DFT results

LaCr3Ti4O12 (Im-3); r2SCAN+U; Ti 3d PDOS per atom integrated over occupied states 1.9; Ti 3d-band center vs. EF (occupied states) -5.78 eV; O 2p PDOS per atom integrated over occupied states 5.0; O 2p-band center vs. EF (occupied states) -5.50 eV
CuMnTeO6 (Pc); r2SCAN+U; Cu 3d PDOS per atom integrated over occupied states 9.1; Cu 3d-band center vs. VBM (occupied states) -3.90 eV; Mn 3d PDOS per atom integrated over occupied states 4.8; Mn 3d-band center vs. VBM (occupied states) -4.75 eV; Te 5s PDOS per atom integrated over occupied states 0.7; Te 5s-band center vs. VBM (occupied states) -10.74 eV
orthorhombic ZnGeN2 (Pna2_1); DFT (r2SCAN); Zn 3d PDOS per atom integrated over occupied states 10; Zn 3d-band center vs. VBM (occupied states) -5.19 eV; Ge 4s PDOS per atom integrated over occupied states 0.9; Ge 4s-band center vs. VBM (occupied states) -10.43 eV; Ge 4p PDOS per atom integrated over occupied states 1.2; Ge 4p-band center vs. VBM (occupied states) -4.52 eV
Cu3MnS4 (I-42m); DFT (r2SCAN); Cu 3d PDOS per atom integrated over occupied states 9.5; Cu 3d-band center vs. EF (occupied states) -2.48 eV; Mn 3d PDOS per atom integrated over occupied states 5.3; Mn 3d-band center vs. EF (occupied states) -2.87 eV; S 3p PDOS per atom integrated over occupied states 4.9; S 3p-band center vs. EF (occupied states) -3.61 eV